First-principles data

compound	symmetry	functional	result
Cu4Mg3TeO8	C2/m	DFT-HSE06	volume of the unit cell (Z = 2) 383.0 Å³
monoclinic Li₂ZnSiS₄	C2	SevenNet-l3i5 (machine-learned potential)	volume of the unit cell (16 atoms) 317.4 Å³
orthorhombic Ba₃Zn₂Ge₂	Immm	DFT-PBEsol	volume of the unit cell (14 atoms) 414.5 Å³; volume per atom 29.61 Å³
rhombohedral Sn₄SbTe₂	R-3m	DFT-r2SCAN	volume of the unit cell (hexagonal axes, 105 atoms) 3401 Å³; volume per atom 32.39 Å³
LaY3HfZr3O14	R-3m	DFT-r2SCAN	volume of the unit cell (hexagonal axes) 884.3 Å³; number of formula units Z 3; volume per atom 13.40 Å³
orthorhombic Zn₇S₃Se₂Te₂	Imm2	DFT-PBE	volume of the unit cell 659.2 Å³; number of formula units Z 2
γ-TiAl	P4/mmm	DFT-r2SCAN	volume of the unit cell (Z = 1) 32.12 Å³
orthorhombic Li₃MgZn₂Sb₃	Imm2	rev-vdW-DF2	volume of the unit cell 403.9 Å³; number of atoms in the cell 18
trirutile ZnTa₂O₆	-	DFT-r2SCAN	volume of the unit cell (18 atoms) 206.4 Å³
RhIrBeSi	F-43m	DFT-PBEsol	volume of the unit cell (16 atoms) 185.6 Å³
orthorhombic FePd₃Cu	Cmcm	DFT-r2SCAN	volume of the unit cell 276.1 Å³; number of atoms in the cell 20
tetragonal BaZrPt	P4/nmm	DFT-r2SCAN	volume of the unit cell (Z = 2) 173.0 Å³; volume per atom 28.84 Å³
trigonal TiHfCP	P3m1	revTPSS	volume of the unit cell (4 atoms) 55.15 Å³
trigonal Sn₃S₄SeTe	P3m1	r2SCAN+D3(BJ)	volume of the unit cell 224.8 Å³; number of atoms in the cell 9; volume per atom 24.97 Å³
tetragonal Ti₂In₅	P4/mbm	DFT-PBEsol	volume of the unit cell 292.7 Å³; number of atoms in the cell 14; volume per atom 20.90 Å³
rhombohedral Pr₂ScPt₂	R-3	DFT-r2SCAN	volume of the unit cell (hexagonal axes) 1116 Å³; number of atoms in the cell 45
rhombohedral Zn₂Fe₃RhO₈	R-3m	r2SCAN+U	volume of the unit cell (hexagonal axes, Z = 3) 454.0 Å³
monoclinic NbPSe	C2/m	SevenNet-0 (machine-learned potential)	volume of the unit cell 218.2 Å³; number of formula units Z 4
tetragonal BaSrHfSnO₆	I-4	SevenNet-l3i5 (machine-learned potential)	volume of the unit cell 286.3 Å³; number of formula units Z 2; volume per atom 14.31 Å³
trigonal WMo₂VS₈	P3m1	PBE+D3(BJ)	volume of the unit cell 205.2 Å³; number of atoms in the cell 12
monoclinic Hg₂Nb₂O₆Se	C2	DFT-r2SCAN	volume of the unit cell (44 atoms) 652.1 Å³
tetragonal TiV₂O₆	P4₂/mnm	r2SCAN+U	volume of the unit cell 180.5 Å³; number of atoms in the cell 18
orthorhombic CdSb	Pbca	DFT-PBE	volume of the unit cell (16 atoms) 484.1 Å³
Sc2SnGe	C2/m	DFT-r2SCAN	volume of the unit cell 3373 Å³; number of atoms in the cell 160; volume per atom 21.08 Å³
tetragonal Ta₄NiSi	I422	DFT-r2SCAN	volume of the unit cell 189.2 Å³; number of formula units Z 2; volume per atom 15.77 Å³
rhombohedral HfSnO₄	R-3m	LAK	volume of the unit cell (hexagonal axes, 18 atoms) 197.9 Å³; volume per atom 10.99 Å³
hexagonal WAl₅	P6₃22	EAM (force field)	volume of the unit cell 202.6 Å³; number of atoms in the cell 12; volume per atom 16.89 Å³
tetragonal Mo₂Co	I4/mcm	BEEF-vdW	volume of the unit cell (12 atoms) 169.5 Å³; volume per atom 14.13 Å³
monoclinic As₂O₅	C2/c	r2SCAN+rVV10	volume of the unit cell (28 atoms) 317.2 Å³
PbZn5Se6	P3m1	DFT-PBEsol	volume of the unit cell 292.7 Å³; number of formula units Z 1
Ga3Bi5	C2/m	r2SCAN+rVV10	volume of the unit cell 4659 Å³; number of formula units Z 20
monoclinic MgZr₂N₃	C2/m	DFT-r2SCAN	volume of the unit cell (Z = 4) 278.6 Å³; volume per atom 11.61 Å³